Computed values

Within r2SCAN+rVV10, Ag(001) on NiGe(111) (MnP structure) is found to have an ideal work of separation (W_sep) of 1.84 J m-2, a work of adhesion (capped at twice the metal surface energy) of 1.84 J m-2, a wetting angle of 65 deg and an interlayer distance at the interface of 1.97 Å. Within r2SCAN, YVOSe2 (C2/m, #12) (at 600 K) is found to have a lattice contribution to the thermal conductivity along a within one grain of size 100 nm of 1.4 W m-1 K-1, a lattice thermal conductivity along the b axis within a single 100 nm grain of 1.9 W m-1 K-1 and a c-axis κph within one 100 nm crystallite of 1.1 W m-1 K-1. Electron transport in ordered AlSb0.75As0.25 (P-43m, #215) was studied in PBEsol on HSE06 bands + SOC, where its μ_drift (300 K) equals 2500 cm²/Vs, its weighted mobility (T = 300 K) equals 200 cm²/Vs, its diffusion coefficient D at room temperature equals 65 cm²/s, its momentum relaxation time at room temperature equals 280 fs, its acoustic phonon contribution to resistivity (to the nearest 5%) equals 0.00 and its transport effective mass at room temperature equals 0.20 m_e. Within r2SCAN+U+rVV10, Rb3Cr2Br9 (P63/mmc, #194) is found to have a nearest-neighbour Cr–Br distance of 2.45 Å and a nearest-neighbour Rb–Br distance of 3.57 Å.